First-principles data

Q: What does r2SCAN give for SrNi5Si2 (strontium nickel silicide) in Immm, No. 71?
A: The E above hull is 79 meV atom⁻¹, the cohesive energy is 4.69 eV per atom, the density of states at the Fermi level is 0.54 per eV per atom, the γ_band is 10.24 mJ/(mol K²) and the ρ is 6.49 g/cm3.

Task: estimate the r2SCAN result for Tc2MnBe16 intermetallic in R3m, No. 160.
Answer: E above hull 56 meV atom⁻¹, cohesive energy 4.18 eV per atom, density of states at the Fermi level 0.23 per eV per atom, γ_band 10.3 mJ/(mol K²) and ρ 4.02 g/cm3

Q: What does r2SCAN give for CaNi2PH in Cmcm?
A: The E above hull is 0.0 meV atom⁻¹, the cohesive energy is 4.18 eV per atom, the density of states at the Fermi level is 0.29 per eV per atom, the γ_band is 3.45 mJ/(mol K²) and the ρ is 5.19 g/cm3.

Q: What does r2SCAN give for BaNiAs (barium nickel arsenide) in P2_13, No. 198?
A: The E above hull is 45 meV atom⁻¹, the cohesive energy is 4.03 eV per atom, the density of states at the Fermi level is 0.45 per eV per atom, the γ_band is 3.18 mJ/(mol K²) and the ρ is 6.45 g/cm3.

Task: estimate the r2SCAN result for Lu2Ni2In intermetallic in P4/mbm, No. 127.
Answer: E above hull 28 meV atom⁻¹, cohesive energy 4.60 eV per atom, density of states at the Fermi level 0.53 per eV per atom, γ_band 6.25 mJ/(mol K²) and ρ 10.42 g/cm3

Q: What does r2SCAN give for ZrAu2Al2 in P4/nmm?
A: The E above hull is 53 meV atom⁻¹, the cohesive energy is 4.49 eV per atom, the density of states at the Fermi level is 0.37 per eV per atom, the γ_band is 4.35 mJ/(mol K²), the ρ is 9.87 g/cm3 and the formation energy E_f calculated with spin–orbit coupling (SOC) is -0.584 eV per atom.

Task: estimate the r2SCAN result for SrMg2PtGa in I4mm.
Answer: E above hull 54 meV atom⁻¹, cohesive energy 3.36 eV per atom, density of states at the Fermi level 0.50 per eV per atom, γ_band 5.90 mJ/(mol K²), ρ 5.80 g/cm3 and formation energy E_f calculated with spin–orbit coupling (SOC) -0.598 eV per atom

Task: estimate the r2SCAN result for UFe2Zn20 intermetallic in Fd-3m, No. 227.
Answer: E above hull 33 meV atom⁻¹, cohesive energy 1.98 eV per atom, density of states at the Fermi level 0.32 per eV per atom, γ_band 17.2 mJ/(mol K²), ρ 8.09 g/cm3 and formation energy E_f calculated with spin–orbit coupling (SOC) -0.054 eV per atom

Q: What does r2SCAN give for Sc2IrPt intermetallic in P4/mmm, No. 123?
A: The E above hull is 13 meV atom⁻¹, the cohesive energy is 6.42 eV per atom, the density of states at the Fermi level is 0.41 per eV per atom, the γ_band is 3.88 mJ/(mol K²), the ρ is 11.56 g/cm3 and the formation energy E_f calculated with spin–orbit coupling (SOC) is -1.185 eV per atom.

Task: estimate the r2SCAN result for ScZrZn6 in P-6m2.
Answer: E above hull 15 meV atom⁻¹, cohesive energy 2.64 eV per atom, density of states at the Fermi level 0.34 per eV per atom, γ_band 6.48 mJ/(mol K²) and ρ 6.84 g/cm3

Q: What does r2SCAN+rVV10 give for Cr2Te3 (chromium telluride) in R-3, No. 148?
A: The E above hull is 0.0 meV atom⁻¹, the cohesive energy is 3.46 eV per atom, the density of states at the Fermi level is 0.22 per eV per atom, the γ_band is 2.60 mJ/(mol K²), the ρ is 6.43 g/cm3 and the formation energy E_f calculated with spin–orbit coupling (SOC) is -0.452 eV per atom.
Experimentally, Cr2Te3 (P-31c) has a density of 7 g/cm³.

Task: estimate the r2SCAN result for Y3Co2In intermetallic in P4/mmm, No. 123.
Answer: E above hull 36 meV atom⁻¹, cohesive energy 4.33 eV per atom, density of states at the Fermi level 0.44 per eV per atom, γ_band 6.30 mJ/(mol K²) and ρ 6.28 g/cm3

Task: estimate the r2SCAN+rVV10 result for Zn3MnCr8Te16 (zinc manganese chromium telluride) in R3m, No. 160.
Answer: E above hull 0.0 meV atom⁻¹, cohesive energy 3.29 eV per atom, density of states at the Fermi level 0.03 per eV per atom, γ_band 2.0 mJ/(mol K²), ρ 6.11 g/cm3 and formation energy E_f calculated with spin–orbit coupling (SOC) -0.475 eV per atom

Task: estimate the r2SCAN result for Ho5Au2Bi in I4/mcm (remark: 4f levels left out).
Answer: E above hull 11 meV atom⁻¹, density of states at the Fermi level 0.78 per eV per atom, γ_band 14.72 mJ/(mol K²), ρ 11.26 g/cm3 and formation energy E_f calculated with spin–orbit coupling (SOC) -0.816 eV per atom

Q: What does r2SCAN give for Y3Ni2Ga2 intermetallic in Pbcm, No. 57?
A: The E above hull is 20 meV atom⁻¹, the cohesive energy is 4.50 eV per atom, the density of states at the Fermi level is 0.76 per eV per atom, the γ_band is 12.53 mJ/(mol K²) and the ρ is 6.25 g/cm3.

Task: estimate the r2SCAN result for BaCaCuSi3 (barium calcium copper silicide) in Fmmm, No. 69.
Answer: E above hull 49 meV atom⁻¹, cohesive energy 4.15 eV per atom, density of states at the Fermi level 0.17 per eV per atom, γ_band 2.34 mJ/(mol K²) and ρ 3.92 g/cm3

Q: What does r2SCAN+rVV10 give for Ba4SiI3 in P2/c?
A: The E above hull is 0.0 meV atom⁻¹, the cohesive energy is 3.67 eV per atom, the density of states at the Fermi level is 0.35 per eV per atom, the γ_band is 6.64 mJ/(mol K²), the ρ is 4.67 g/cm3 and the formation energy E_f calculated with spin–orbit coupling (SOC) is -1.404 eV per atom.

Task: estimate the r2SCAN result for Ga3Sn4 intermetallic in C2/m, No. 12.
Answer: E above hull 147 meV atom⁻¹, cohesive energy 2.93 eV per atom, density of states at the Fermi level 0.45 per eV per atom, γ_band 7.35 mJ/(mol K²), ρ 6.73 g/cm3 and formation energy E_f calculated with spin–orbit coupling (SOC) 0.148 eV per atom

Q: What does r2SCAN give for Nb3V3Ir2 in Pmm2?
A: The E above hull is 76 meV atom⁻¹, the cohesive energy is 6.39 eV per atom, the density of states at the Fermi level is 0.57 per eV per atom, the γ_band is 10.64 mJ/(mol K²), the ρ is 11.03 g/cm3 and the formation energy E_f calculated with spin–orbit coupling (SOC) is -0.460 eV per atom.

Q: What does r2SCAN give for Y2RhIrZn intermetallic in Imm2, No. 44?
A: The E above hull is 0.0 meV atom⁻¹, the cohesive energy is 5.29 eV per atom, the density of states at the Fermi level is 0.48 per eV per atom, the γ_band is 5.65 mJ/(mol K²), the ρ is 9.01 g/cm3 and the formation energy E_f calculated with spin–orbit coupling (SOC) is -0.823 eV per atom.

Q: What does r2SCAN give for WPt6Cu in P4/mmm?
A: The E above hull is 0.0 meV atom⁻¹, the cohesive energy is 6.02 eV per atom, the density of states at the Fermi level is 0.54 per eV per atom, the γ_band is 10.24 mJ/(mol K²), the ρ is 19.84 g/cm3 and the formation energy E_f calculated with spin–orbit coupling (SOC) is -0.252 eV per atom.

Task: estimate the r2SCAN result for MgHfPt2Bi2 intermetallic in I-42d, No. 122.
Answer: E above hull 0.0 meV atom⁻¹, cohesive energy 4.72 eV per atom, density of states at the Fermi level 0.05 per eV per atom, γ_band 0.66 mJ/(mol K²), ρ 12.32 g/cm3 and formation energy E_f calculated with spin–orbit coupling (SOC) -0.658 eV per atom

Q: What does r2SCAN give for LaW2B6 (lanthanum tungsten boride) in Immm, No. 71?
A: The E above hull is 42 meV atom⁻¹, the cohesive energy is 6.81 eV per atom, the density of states at the Fermi level is 0.27 per eV per atom, the γ_band is 5.67 mJ/(mol K²), the ρ is 9.81 g/cm3 and the formation energy E_f calculated with spin–orbit coupling (SOC) is -0.461 eV per atom.

Q: What does r2SCAN give for Zr3NiRhAuAl3 in P-6?
A: The E above hull is 5 meV atom⁻¹, the cohesive energy is 5.39 eV per atom, the density of states at the Fermi level is 0.26 per eV per atom, the γ_band is 5.58 mJ/(mol K²), the ρ is 7.65 g/cm3 and the formation energy E_f calculated with spin–orbit coupling (SOC) is -0.803 eV per atom.